According to SevenNet-0 (machine-learned potential), SrCaIr2O6 [C2/m] has an isotropic shear modulus μ (Hill approximation) of 51.72 GPa, a Young's modulus E in the Hill approximation of 137.8 GPa, a polycrystalline Poisson's ratio ν (Hill average) of 0.332, an isotropic aggregate VP of 4.979 km s⁻¹, a polycrystalline shear wave velocity of 2.494 km s⁻¹ and a Debye temperature (elastic) of 362.4 K.
At the SevenNet-0 (machine-learned potential) level, Sc2Ti3Ir [R-3m] (remark: doubtful: it relaxed to a cell whose proportions differ from the given one's by over 8%) shows an isotropic shear modulus μ (Hill approximation) of 18.32 GPa, a Young's modulus E in the Hill approximation of 52.37 GPa, a C11 of 138.2 GPa, a C12 of 110.6 GPa, a C13 of 119.3 GPa and a C33 of 149.1 GPa.
At the PET-OMAD-S (machine-learned potential) level, YAg2Ga2 [I4/mmm] shows an isotropic shear modulus μ (Hill approximation) of 30.12 GPa, a Young's modulus E in the Hill approximation of 81.39 GPa, a C11 of 106.9 GPa, a C12 of 82.11 GPa, a C13 of 77.77 GPa and a C33 of 134.7 GPa.
According to PET-OMAD-S (machine-learned potential), marcasite-type FeSe2 [Pnnm] (at 4 GPa) has an isotropic shear modulus μ (Hill approximation) of 94.29 GPa, a Young's modulus E in the Hill approximation of 231.6 GPa, a polycrystalline Poisson's ratio ν (Hill average) of 0.228, an isotropic aggregate VP of 5.904 km s⁻¹, a polycrystalline shear wave velocity of 3.505 km s⁻¹ and a Debye temperature (elastic) of 464.3 K. As measured, FeSe2 (Pnnm) at ambient pressure has a Debye temperature of 366 K (calorimetric, low-temperature limit).